First-principles data

We ran DFT-r2SCAN on CdZn2S3 [Cc] and found that its Pugh's ductility index (B/G) is 2.57, its longitudinal sound velocity is 4.97 km s⁻¹, its transverse speed of sound is 2.51 km s⁻¹, its average elastic wave velocity v_m is 2.82 km s⁻¹, its Debye temperature T_D is 303 K and its κ_L,min is 0.72 W/(m·K).